{"formula": "BeCo2Ni2", "sg": "I4/mmm", "xc": "r2SCAN", "magnetic moment [μB per formula unit]": 0.00}
{"formula": "CaGe(BO3)2", "sg": "R-3c", "xc": "r2SCAN", "net magnetic moment [μB per formula unit]": 0.00}
{"formula": "BeSe2Zn", "sg": "I-42d", "xc": "r2SCAN", "magnetic moment per formula unit [μB]": 0.00}
{"formula": "FeMnZn2", "sg": "Fm-3m", "xc": "r2SCAN", "remark": "another spin order may be lower", "magnetic moment per formula unit [μB]": 6.23}
{"formula": "NaTiPoTe", "sg": "R-3m", "xc": "r²SCAN+SOC", "remark": "another spin order may be lower", "total spin moment [μB/formula unit]": 1.03}
{"formula": "Fr2Cu3FeF12", "sg": "C2/m", "xc": "r²SCAN+U", "magnetic moment [μB per formula unit]": 3.00}
{"formula": "PtSb2Sc6", "sg": "P-62m", "xc": "r2SCAN", "total magnetic moment [μB/formula unit]": 4.25}
{"formula": "LiGaSi2O6", "sg": "C2", "xc": "r2SCAN", "total spin moment [μB per formula unit]": 0.00}
{"formula": "C3Hf4S", "sg": "P6_3/mmc", "xc": "r2SCAN", "magnetic moment [μB per formula unit]": 0.00}
{"formula": "Pt4Sn", "sg": "Cmmm", "xc": "r2SCAN", "magnetic moment [μB per formula unit]": 0.00}
{"formula": "NiO4Sb", "sg": "I4_1md", "xc": "r2SCAN", "magnetic moment per formula unit [μB]": 1.00}
{"formula": "Cu2ZnSi", "sg": "Fm-3m", "xc": "r2SCAN", "total spin moment [μB/formula unit]": 0.00}
{"formula": "In3Mg2S6", "sg": "P1", "xc": "HSE06", "net moment [μB per formula unit]": 0.00}
{"formula": "AgIn2MnTe4", "sg": "I-42m", "xc": "LDA", "remark": "another spin order may be lower", "total spin moment [μB per formula unit]": 4.11}
{"formula": "CrNd2O4", "sg": "I4/mmm", "xc": "r2SCAN", "remark": "4f moments left out", "magnetic moment [μB/formula unit]": 0.00}
{"formula": "Cu2Sc", "sg": "P6/mmm", "xc": "r2SCAN", "total magnetic moment [μB per formula unit]": 0.00}
{"formula": "SiTiY", "sg": "P4/nmm", "xc": "r2SCAN", "net magnetic moment [μB per formula unit]": 0.47}
{"formula": "NbRb3S3Te", "sg": "F-43m", "xc": "r²SCAN+rVV10", "net magnetic moment per formula unit [μB]": 0.00}
{"formula": "Al4Ba", "sg": "I4/mmm", "xc": "r²SCAN+rVV10", "total spin moment [μB per formula unit]": 0.00}
{"formula": "H2Li3", "sg": "P-3m1", "xc": "r²SCAN+rVV10", "magnetic moment [μB/formula unit]": 0.00}
{"formula": "Cu3Dy4Sb8", "sg": "I-42m", "xc": "r2SCAN", "remark": "4f moments left out", "total magnetic moment per formula unit [μB]": 0.00}
{"formula": "AgF6LiMg2", "sg": "Immm", "xc": "r2SCAN", "total spin moment [μB/formula unit]": 0.00}
{"formula": "LiAlS2", "sg": "Pmc21", "xc": "HSE06", "net moment [μB/formula unit]": 0.00}
{"formula": "Ag3BiI6", "sg": "P312", "xc": "HSE06", "magnetic moment per formula unit [μB]": 0.00}